We ran r²SCAN on Hf2Zn2Sn (Cmmm, No. 65) and found that its unscreened intraband plasma energy is 3.66 eV, its smallest principal Drude plasma energy ħω_p is 3.42 eV, its lowest plasmon excitation energy is 16.04 eV, its Q_LSP (−ε′/ε″) at 633 nm is 0.01, its solar absorptance of an opaque sample is 44 % and its luminous transmittance of a 10 nm thick film is 22 %. We ran r²SCAN on V4W3Cr2 (C2/m, No. 12) and found that its E_f is 0.00 eV atom⁻¹. We ran r²SCAN on Ti6Mn5Si (Pmmn, No. 59) and found that its nearest-neighbour Ti–Mn distance is 2.48 angstrom and its nearest-neighbour Ti–Si distance is 2.62 angstrom. We ran r²SCAN on CrMnCoGa (F-43m, No. 216) and found that its reflectance trough wavelength is 450 nm and its minimum reflectance of the dip is 45 %.